Calculated properties

Task: estimate the r2SCAN+rVV10 result for ordered La2Br2.5Cl0.5 [C2/m].
Answer: avg. Bader vol. (La) 25.4 Å³, avg. Bader vol. (Br) 36.5 Å³ and avg. Bader vol. (Cl) 22.9 Å³

Q: What does r2SCAN give for Sr2CuZnGa2 [Ibam]?
A: The unscreened free-electron (Drude) plasma energy is 3.76 eV, the smallest principal Drude plasma energy ħω_p is 1.51 eV, the lowest plasmon energy is 11.21 eV, the plasmonic quality factor −ε_1/ε_2 at 633 nm is 0.16, the solar absorptance of an opaque sample is 41 % and the daylight transmission at 10 nm thickness is 25 %.

Task: estimate the r2SCAN+rVV10 result for V2O3(SeO4)2 [C2/c].
Answer: calculated density 3.84 g/cc, formation energy ΔE_cp relative to the most competing phases 25 meV atom⁻¹ and cohesive energy of the solid 4.58 eV atom⁻¹

Q: What does r2SCAN+rVV10 give for Pm-3m ZrRh3 (111) deposited on Fm-3m Rh (111)?
A: The work of separation per unit area is 5.27 J m⁻², the minimum atom–atom distance between film and substrate is 2.68 Å and the work function of ZrRh3 minus that of Rh is -0.612 eV.

Q: What does r2SCAN+DMFT at 600 K with a fixed double counting give for CoPd7As2 [I4/mmm] (double counting: fixed, bands: r2scan, kelvin: 600)?
A: The share of the density of states projected onto magnetic ions at the poorer gap edge in dynamical mean-field theory (0 if there is no gap or a wide band sets it) is 0.00 %.

Task: estimate the r2SCAN+rVV10 result for (BIBr2)(BI3) [Pm].
Answer: B 2p orbital occupancy per atom 2.2, I 5p orbital occupancy per atom 5.0, mean energy of the filled iodine 5p states measured from the valence band edge -1.69 eV, Br 4p orbital occupancy per atom 5.1 and mean energy of the filled bromine 4p states measured from the valence band edge -2.66 eV

Task: estimate the r2SCAN result for a neutral missing Sc atom (v_Sc) in Sc5TiN6 [C2/m] (2a site (0, 0, 0), Sc-rich conditions).
Answer: E_form 5.34 eV

Q: What does r2SCAN+SOC give for ordered FrCl0.25Br0.75 [Pm-3m]?
A: The orientationally averaged effective hole mass (harmonic average) is 1.273 mₑ.

Q: What does r2SCAN give for FeCo7 [Fm-3m]?
A: The intermediate-to-maximum principal plasma frequency ratio is 1, the flat-surface solar absorptance is 31 %, the T_vis (daylight, 10 nm thick film) is 22 %, the plasmonic quality factor −ε_1/ε_2 at 633 nm is 0.48, the R(633 nm) is 65 % and the polarization-dependent reflectance difference (633 nm) is 0 points.

Task: estimate the r2SCAN with HSE06 band edges result for Mg at the Cu position (Mg_Cu) in 3R-CuScO2.
Answer: donor level (+1/0) above E_v 2.58 eV, donor level (+1/0) below E_c 1.02 eV, acceptor level (0/−1) above E_v 2.82 eV and acceptor level (0/−1) below E_c 0.78 eV

Q: What does PBEsol+U give for Ca3Ru2O7 [Cmc21]?
A: The elastic modulus c44 is 70.2 GPa, the elastic modulus c55 is 59.0 GPa, the elastic modulus c66 is 97.8 GPa, the elastic modulus c15 is 8.1 GPa, the elastic modulus c25 is 2.2 GPa and the elastic modulus c35 is -2.1 GPa.

Task: estimate the r2SCAN result for La3HgO [Imma].
Answer: E_f -1.49 eV atom⁻¹

Q: What does HSE06 give for the (100) surface of ReO3-type AlF3 (terminated by half a plane of F, with AlF2 beneath, from the bulk band edges)?
A: The CBM depth below vacuum is 3.15 eV.

Q: What does r2SCAN+U give for MnW3(PO4)6 [R3]?
A: The conduction-band effective mass is 3.30 mₑ.

Q: What does r2SCAN give for ZrNiRhAu [Pmmm]?
A: The avg. Bader vol. (Zr) is 12.2 Å³, the avg. Bader vol. (Ni) is 12.8 Å³, the avg. Bader vol. (Rh) is 17.1 Å³ and the avg. Bader vol. (Au) is 19.2 Å³.

Q: What does r2SCAN give for Zn(OH)F [Pnma]?
A: The ω_LO,max is 3719 cm^-1.